In the lab, LiPO3 (phase not stated) shows a density of 2.461 g/cm³.
Q: What does r²SCAN+D4 give for LiPO₃ in No. 57?
A: The mass per unit volume is 2.59 g cm⁻³.

Q: What does r²SCAN+rVV10 give for (C6H2O2Cl2)(Cl2) in P-1?
A: The mass per unit volume is 2.00 g cm⁻³, the formation energy with respect to competing phases is 309 meV atom⁻¹ and the cohesive energy per atom is 4.65 eV atom⁻¹.

Q: What does r²SCAN give for Cu₂CdO₂ in No. 15?
A: The mass per unit volume is 6.84 g cm⁻³, the formation energy with respect to competing phases is 88 meV atom⁻¹ and the cohesive energy per atom is 3.63 eV atom⁻¹.

Q: What does r²SCAN give for Ra2AcBiO6 in C2/m?
A: The mass per unit volume is 8.94 g cm⁻³, the formation energy with respect to competing phases is -76 meV atom⁻¹ and the cohesive energy per atom is 5.06 eV atom⁻¹.

Task: estimate the r²SCAN+rVV10 result for chalcopyrite MgGeAs₂.
Answer: mass per unit volume 4.20 g cm⁻³, formation energy with respect to competing phases 13 meV atom⁻¹ and cohesive energy per atom 3.34 eV atom⁻¹

Task: estimate the GGA-PBE result for MgOs₂Si in No. 225.
Answer: mass per unit volume 13.15 g cm⁻³, formation energy with respect to competing phases 228 meV atom⁻¹, cohesive energy per atom 5.70 eV atom⁻¹ and density of states at the Fermi level 0.67 per eV per atom

Q: What does r²SCAN give for MgPd3HgIn in P4mm?
A: The mass per unit volume is 10.77 g cm⁻³, the formation energy with respect to competing phases is 41 meV atom⁻¹, the cohesive energy per atom is 3.33 eV atom⁻¹ and the density of states at the Fermi level is 0.37 per eV per atom.

Task: estimate the r²SCAN result for Th₂USb₂As₃ in No. 129.
Answer: mass per unit volume 9.10 g cm⁻³, formation energy with respect to competing phases 28 meV atom⁻¹, cohesive energy per atom 5.02 eV atom⁻¹ and density of states at the Fermi level 0.24 per eV per atom

Task: estimate the r²SCAN result for Sr₃Bi₂Si₃O₁₂ in No. 230.
Answer: mass per unit volume 5.78 g cm⁻³, formation energy with respect to competing phases 66 meV atom⁻¹ and cohesive energy per atom 5.61 eV atom⁻¹

Q: What does r²SCAN give for Na₃Tl₂Pb₂F₉ in No. 12?
A: The mass per unit volume is 6.47 g cm⁻³, the formation energy with respect to competing phases is 65 meV atom⁻¹ and the cohesive energy per atom is 3.78 eV atom⁻¹.

Q: What does r²SCAN give for MgBe2Cl6 in C222?
A: The mass per unit volume is 2.05 g cm⁻³, the formation energy with respect to competing phases is 58 meV atom⁻¹ and the cohesive energy per atom is 3.66 eV atom⁻¹.

Task: estimate the r²SCAN result for Hf₂Cu in No. 140.
Answer: mass per unit volume 12.68 g cm⁻³, formation energy with respect to competing phases 65 meV atom⁻¹, cohesive energy per atom 5.63 eV atom⁻¹ and density of states at the Fermi level 1.19 per eV per atom

Q: What does r²SCAN give for Ni₂Pt₄Al₂H in No. 6?
A: The mass per unit volume is 14.21 g cm⁻³, the cohesive energy per atom is 5.16 eV atom⁻¹ and the density of states at the Fermi level is 0.422 per eV per atom.

Task: estimate the GGA-PBE result for LiCr₂F₆ in No. 163.
Answer: mass per unit volume 3.68 g cm⁻³, formation energy with respect to competing phases 47 meV atom⁻¹, cohesive energy per atom 4.45 eV atom⁻¹ and density of states at the Fermi level 0.31 per eV per atom

Q: What does r²SCAN+rVV10 give for KMnCrTe₂ in No. 131?
A: The mass per unit volume is 4.75 g cm⁻³, the formation energy with respect to competing phases is 24 meV atom⁻¹ and the cohesive energy per atom is 3.35 eV atom⁻¹.

Q: What does r²SCAN+rVV10 give for PdGa2Br8 in C2/m?
A: The mass per unit volume is 4.31 g cm⁻³, the formation energy with respect to competing phases is 1 meV atom⁻¹ and the cohesive energy per atom is 2.80 eV atom⁻¹.

Task: estimate the r²SCAN result for LaPd3Ga2 in P6/mmm.
Answer: mass per unit volume 9.04 g cm⁻³, cohesive energy per atom 4.49 eV atom⁻¹ and density of states at the Fermi level 0.46 per eV per atom

Q: What does r²SCAN give for half-Heusler LiInSn?
A: The mass per unit volume is 5.28 g cm⁻³, the cohesive energy per atom is 2.68 eV atom⁻¹ and the density of states at the Fermi level is 0.039 per eV per atom.

As measured, CaMg(CO3)2 (dolomite, R-3) has a density of 2.85 g/cm³ (specific gravity).
Q: What does r²SCAN give for CaMg(CO₃)₂ in No. 155?
A: The mass per unit volume is 2.81 g cm⁻³, the formation energy with respect to competing phases is 45 meV atom⁻¹ and the cohesive energy per atom is 5.89 eV atom⁻¹.

Task: estimate the GGA-PBE result for Mg₄O(SO₄)₃ in No. 217.
Answer: mass per unit volume 2.61 g cm⁻³, formation energy with respect to competing phases 113 meV atom⁻¹ and cohesive energy per atom 4.67 eV atom⁻¹

Task: estimate the optB86b-vdW result for HgSnF8 in Cmmm.
Answer: mass per unit volume 5.18 g cm⁻³

Task: estimate the optB86b-vdW result for Cs3TlTeS in P21/m.
Answer: mass per unit volume 5.20 g cm⁻³

Q: What does r²SCAN give for BaBe₃O₄ in No. 190?
A: The mass per unit volume is 4.39 g cm⁻³ and the cohesive energy per atom is 6.04 eV atom⁻¹.

Q: What does GGA-PBE give for La₅Os₂Bi in No. 140 (spin-restricted)?
A: The mass per unit volume is 8.96 g cm⁻³, the cohesive energy per atom is 5.45 eV atom⁻¹ and the density of states at the Fermi level is 1.00 per eV per atom.

Task: estimate the GGA-PBE result for spinel Y₂MgSe₄.
Answer: mass per unit volume 4.31 g cm⁻³, formation energy with respect to competing phases 10 meV atom⁻¹ and cohesive energy per atom 4.63 eV atom⁻¹

Experiment gives CdSO4 (Pmn21) a density of 4.69 g/cm³ (orthorhombic, 298 K).
Task: estimate the r²SCAN+rVV10 result for α-CdSO4 in Pmn21.
Answer: mass per unit volume 4.82 g cm⁻³, formation energy with respect to competing phases -111 meV atom⁻¹ and cohesive energy per atom 4.22 eV atom⁻¹

Q: What does r²SCAN give for Ho₅Tl₃ in No. 12?
A: The mass per unit volume is 10.51 g cm⁻³, the formation energy with respect to competing phases is 5 meV atom⁻¹ and the density of states at the Fermi level is 0.83 per eV per atom.

Q: What does GGA-PBE give for Ti₃Rh in No. 223?
A: The mass per unit volume is 6.46 g cm⁻³, the formation energy with respect to competing phases is 51 meV atom⁻¹, the cohesive energy per atom is 5.81 eV atom⁻¹ and the density of states at the Fermi level is 1.64 per eV per atom.

Task: estimate the GGA-PBE result for Li₂IrIn in No. 216.
Answer: mass per unit volume 8.47 g cm⁻³, formation energy with respect to competing phases 8 meV atom⁻¹, cohesive energy per atom 3.49 eV atom⁻¹ and density of states at the Fermi level 0.32 per eV per atom

Task: estimate the r²SCAN result for Y₂Ag in No. 139.
Answer: mass per unit volume 5.80 g cm⁻³, formation energy with respect to competing phases 33 meV atom⁻¹, cohesive energy per atom 3.89 eV atom⁻¹ and density of states at the Fermi level 0.85 per eV per atom

Task: estimate the r²SCAN result for Pt₅GeSi in No. 123.
Answer: mass per unit volume 16.67 g cm⁻³, cohesive energy per atom 5.74 eV atom⁻¹ and density of states at the Fermi level 0.12 per eV per atom

As measured, Ge (Fd-3m) has a cohesive energy of 377 kJ/mol, or 3.91 eV per atom (heat of atomization). As measured, Ge (fcc, Fd-3m) has a density of 5.32 g/cm³ (293 K).
Q: What does r²SCAN+rVV10 give for hexagonal-diamond Ge in P63/mmc?
A: The mass per unit volume is 5.34 g cm⁻³, the formation energy with respect to competing phases is 18 meV atom⁻¹ and the cohesive energy per atom is 4.04 eV atom⁻¹.